Computed values

ZnHfO3 (space group R3c) by MACE-MPA-0+D3(BJ) (machine-learned potential) → unit-cell volume (hexagonal axes, Z = 6) 351.3 Å³
cubic sodium metatantalate (space group Pm-3m) by GGA-PBE → unit-cell volume (Z = 1) 61.79 Å³
In2VTe4 (space group P-3m1) by r2SCAN+rVV10 → unit cell volume (7 atoms) 230.7 Å³, volume per atom 32.95 Å³
InPd4Sb3 (space group Imm2) by r²SCAN → conventional cell volume (Z = 2) 325.8 Å³, volume per atom 20.37 Å³